Calculated properties

crystal; space group; functional; result
InCrTeO₆; P3̄1c, #163; r2SCAN+U; "energy above hull 13 meV/atom; density 6.29 g/cm³; formation energy with spin-orbit coupling -1.771 eV/atom"
EuBi(PO₄)₂; I4̄m2, #119; DFT-r2SCAN; "energy above hull 17 meV/atom; cohesive energy 5.34 eV/atom; density 5.93 g/cm³; formation energy with spin-orbit coupling -2.469 eV/atom"
Ba₂Cu₂VF₁₂; P1̄, #2; r2SCAN+U; "energy above hull 7 meV/atom; density 4.94 g/cm³"
C₃₆H₃₀Br₂MnO₂P₂; P1, #1; r2SCAN+rVV10; "energy above hull 155 meV/atom; cohesive energy 5.15 eV/atom; density 1.59 g/cm³"